Simulation summary

Task: estimate the AM05 result for LiAgSe [F$\bar{4}$3m, No. 216].
Answer: cell volume (Z = 4) 234.7 Å³

Task: estimate the PET-MAD-S 1.6 (machine-learned potential) result for MgSc$_{3}$Ru$_{2}$ [P4/mmm, No. 123].
Answer: volume of the unit cell (6 atoms) 113.7 Å³ and volume per atom 18.95 Å³

Q: What does r2SCAN+D3(BJ) give for C$_{3}$H$_{6}$S [P2$_{1}$/c, No. 14]?
A: The volume of the conventional unit cell (Z = 4) is 395.4 Å³ and the volume per atom is 9.884 Å³.

Q: What does vdW-DF-cx give for Hf$_{2}$CAs [P6$_{3}$/mmc, No. 194]?
A: The unit cell volume (8 atoms) is 124.7 Å³.

Task: estimate the HSEsol result for KInS$_{2}$ [I4/mcm, No. 140].
Answer: volume of the conventional unit cell (Z = 4) 395.2 Å³ and volume per atom 24.70 Å³

Q: What does WC give for TaNi [P4/mmm]?
A: The volume of the conventional unit cell is 27.63 Å³ and the number of formula units Z is 1.

Q: What does DFT (LDA) give for infinite-layer SrCuO$_{2}$ [P4/mmm, No. 123]?
A: The volume of the unit cell (Z = 1) is 49.80 Å³.

Task: estimate the DFT-PBEsol result for Zn3STe2 [P1].
Answer: unit cell volume (Z = 2) 269.0 Å³ and volume per atom 22.41 Å³

Q: What does r2SCAN+rVV10 give for ordered MoSe$_{0.5}$S$_{1.5}$ [P2$_{1}$/m, No. 11]?
A: The volume of the unit cell is 225.1 Å³ and the number of atoms in the cell is 12.

Task: estimate the PET-OMAD-S (machine-learned potential) result for BaGe$_{2}$Te$_{3}$ [P$\bar{3}$m1, No. 164].
Answer: volume of the unit cell (6 atoms) 185.2 Å³

Task: estimate the MACE-MPA-0 (machine-learned potential) result for Ag$_{2}$Te [Cmce, No. 64].
Answer: unit cell volume 295.6 Å³ and number of formula units Z 4

Q: What does DFT-r2SCAN give for Ba4MgCd3 [Im-3m]?
A: The cell volume (16 atoms) is 621.8 Å³.